Calculated properties

Calculations on Ba₂Ni₃Ga₅ (space group Ibam) with r²SCAN yield an energy above hull of 154 meV/atom, a cohesive energy of 3.55 eV/atom, a states at Fermi level of 0.55 per eV per atom, an unenhanced Sommerfeld coefficient of 13.0 mJ/(mol K²) and a density of 6.54 g/cm³. With PBEsol+DMFT, we obtain for Cs₂ScRuO₆ (space group Fm3̄m) an electronic heat capacity coefficient γ of 18.73 mJ/(mol K²). With PBEsol+DMFT, we obtain for LuNiPb (space group P63mc) (at 4 GPa) an electronic heat capacity coefficient γ of 9.738 mJ/(mol K²). Calculations on CaCr₃(BO₃)₄ (space group R32) with r2SCAN+U yield an energy above hull of 40 meV/atom, a states at Fermi level of 0.26 per eV per atom, an unenhanced Sommerfeld coefficient of 12.0 mJ/(mol K²) and a density of 3.73 g/cm³. With r2SCAN+rVV10, we obtain for Ba₃MnS₅ (space group I4/mcm) an isochoric heat capacity (50 K) of 86.4 J/(mol K), an isochoric heat capacity (100 K) of 150.3 J/(mol K), an isochoric heat capacity (200 K) of 195.3 J/(mol K), an isochoric heat capacity (298 K) of 209.7 J/(mol K), an isochoric heat capacity (600 K) of 220.5 J/(mol K) and an isochoric heat capacity (1000 K) of 223.2 J/(mol K). With r²SCAN, we obtain for Ca₂CuAu₃Ga₄ (space group P4̄m2) an energy above hull of 21 meV/atom, a cohesive energy of 3.51 eV/atom, a states at Fermi level of 0.40 per eV per atom, an unenhanced Sommerfeld coefficient of 9.4 mJ/(mol K²), a density of 8.59 g/cm³ and a formation energy with spin-orbit coupling of -0.563 eV/atom. Calculations on Ag₂AlBSe₄ (space group I4̄) with GGA-PBEsol yield a lowest optical phonon at the zone centre (negative if imaginary) of 21.61 cm⁻¹, a mean linear thermal expansion coefficient at 300 K of 5.463 10⁻⁶/K, a mean Grüneisen parameter at 300 K of 0.677, a heat capacity at constant pressure at 300 K of 179.28 J/(mol K) and an entropy at 298.15 K of 277.76 J/(mol K). Calculations on Ag7Au3Sn (space group P3m1) with r²SCAN yield an energy above hull of 99 meV/atom, a cohesive energy of 3.03 eV/atom, a states at Fermi level of 0.26 per eV per atom, an unenhanced Sommerfeld coefficient of 6.7 mJ/(mol K²), a density of 11.76 g/cm³ and a formation energy with spin-orbit coupling of 0.033 eV/atom. With r²SCAN, we obtain for Zr₈C₄O (space group P4̄m2) a vibrational entropy (50 K) of 16 J/(mol K), a vibrational entropy (100 K) of 74 J/(mol K), a vibrational entropy (200 K) of 196 J/(mol K), a vibrational entropy (298 K) of 295 J/(mol K), a vibrational entropy (600 K) of 498 J/(mol K) and a vibrational entropy (1000 K) of 658 J/(mol K). Calculations on YBiV₂O₈ (space group I4̄m2) with r²SCAN yield a mean linear thermal expansion coefficient at 300 K of 5.149 10⁻⁶/K, a thermal expansion coefficient across the c axis at 300 K of 3.218 10⁻⁶/K, a thermal expansion coefficient along the c axis at 300 K of 9.010 10⁻⁶/K, a mean Grüneisen parameter at 300 K of 0.886, a heat capacity at constant pressure at 300 K of 227.2 J/(mol K) and an entropy at 298.15 K of 253.8 J/(mol K). Calculations on Ni₄GaGe₃ (space group Cm) with r²SCAN yield an energy above hull of 26 meV/atom, a cohesive energy of 4.41 eV/atom, a states at Fermi level of 0.44 per eV per atom, an unenhanced Sommerfeld coefficient of 8.32 mJ/(mol K²) and a density of 8.21 g/cm³. With r2SCAN, harmonic, we obtain for SrCa₂Mg (space group P4mm) a ratio of the lowest phonon gap's upper edge to its lower (1 if there is no gap) by r2SCAN of 1, a zero-point energy by r2SCAN of 21.0 meV per atom and a vibrational entropy at 298 K by r2SCAN of 170.0 J/(mol K). Calculations on WFe₄Pt₅ (space group P4/mmm) with r²SCAN yield an energy above hull of 11 meV/atom, a cohesive energy of 5.82 eV/atom, a states at Fermi level of 0.57 per eV per atom, an unenhanced Sommerfeld coefficient of 13.4 mJ/(mol K²), a density of 16.16 g/cm³ and a formation energy with spin-orbit coupling of -0.299 eV/atom. Calculations on HfZr2B6 (space group P6/mmm) with r²SCAN yield an energy above hull of 1 meV/atom, a cohesive energy of 7.16 eV/atom, a states at Fermi level of 0.08 per eV per atom, an unenhanced Sommerfeld coefficient of 1.80 mJ/(mol K²), a density of 7.74 g/cm³ and a formation energy with spin-orbit coupling of -1.064 eV/atom. With r²SCAN, we obtain for Hf₃FeZn (space group Fmmm) an energy above hull of 143 meV/atom, a cohesive energy of 5.10 eV/atom, a states at Fermi level of 0.91 per eV per atom, an unenhanced Sommerfeld coefficient of 10.75 mJ/(mol K²), a density of 11.87 g/cm³ and a formation energy with spin-orbit coupling of -0.059 eV/atom. Calculations on AlIn₃P₃As (space group Pm) with GGA-PBEsol yield a lowest optical phonon at the zone centre (negative if imaginary) of 43.68 cm⁻¹, a mean linear thermal expansion coefficient at 300 K of 4.341 10⁻⁶/K, a mean Grüneisen parameter at 300 K of 0.584, a heat capacity at constant pressure at 300 K of 180.40 J/(mol K) and an entropy at 298.15 K of 248.40 J/(mol K). With r²SCAN, we obtain for L21 Co₂FeGa an energy above hull of 0.0 meV/atom, a cohesive energy of 4.49 eV/atom, a states at Fermi level of 0.34 per eV per atom, an unenhanced Sommerfeld coefficient of 3.24 mJ/(mol K²) and a density of 8.86 g/cm³. Calculations on ScNiIrZn (space group Pmmm) with r²SCAN yield an energy above hull of 101 meV/atom, a cohesive energy of 4.91 eV/atom, a states at Fermi level of 0.19 per eV per atom, an unenhanced Sommerfeld coefficient of 1.76 mJ/(mol K²), a density of 10.59 g/cm³ and a formation energy with spin-orbit coupling of -0.574 eV/atom. Calculations on CsCl-type CaPd (space group Pm3̄m) with GGA-PBEsol yield a mean linear thermal expansion coefficient at 300 K of 18.34 10⁻⁶/K, a mean Grüneisen parameter at 300 K of 1.794, a heat capacity at constant pressure at 300 K of 50.08 J/(mol K) and an entropy at 298.15 K of 84.04 J/(mol K). Calculations on ZrFe₄Sb (space group F4̄3m) with r²SCAN yield an energy above hull of 130 meV/atom, a cohesive energy of 4.62 eV/atom, a states at Fermi level of 0.21 per eV per atom, an unenhanced Sommerfeld coefficient of 2.94 mJ/(mol K²), a density of 8.18 g/cm³ and a formation energy with spin-orbit coupling of -0.140 eV/atom. Calculations on Hf₄GaC₂S (space group P6̄m2) with r²SCAN yield an energy above hull of 10 meV/atom, a cohesive energy of 6.98 eV/atom, a states at Fermi level of 0.19 per eV per atom, an unenhanced Sommerfeld coefficient of 3.52 mJ/(mol K²), a density of 11.21 g/cm³ and a formation energy with spin-orbit coupling of -1.167 eV/atom. With r²SCAN, we obtain for Y₂Pt₂Sn (space group P4/mbm) an energy above hull of 44 meV/atom, a cohesive energy of 5.78 eV/atom, a states at Fermi level of 0.44 per eV per atom, an unenhanced Sommerfeld coefficient of 5.25 mJ/(mol K²), a density of 10.39 g/cm³ and a formation energy with spin-orbit coupling of -1.177 eV/atom. Calculations on CdAu2SnSeS3 (space group Cm) with r2SCAN+rVV10, harmonic yield a ratio of the lowest phonon gap's upper edge to its lower (1 if there is no gap) by r2SCAN of 1.66, a zero-point energy by r2SCAN of 28.6 meV per atom and a vibrational entropy at 298 K by r2SCAN of 342.4 J/(mol K). With r²SCAN, we obtain for Ca2Ni2In (space group Cmmm) an energy above hull of 72 meV/atom, a cohesive energy of 3.41 eV/atom, a states at Fermi level of 0.64 per eV per atom, an unenhanced Sommerfeld coefficient of 7.55 mJ/(mol K²) and a density of 4.85 g/cm³.